Calculated properties

H_i at the Sc₃Si₅(112̄0)/Si(001) interface (sheet concentration of 1.12×10¹⁴ atoms/cm²) was studied in HSE06 (remark: an idealized interface; the same calculation in r2SCAN failed its lab check), where its electron Schottky barrier height equals 0.15 eV and its ΦBp equals 1.00 eV.
HfFe4P12 (Im-3) was studied in r2SCAN, where its incompressibility equals 172 GPa.